First-principles data

We ran PET-MAD-S 1.6 (machine-learned potential) on Fr3AtI2Br3Cl3 (No. 8) and found that its formation energy is -1.35 eV/atom.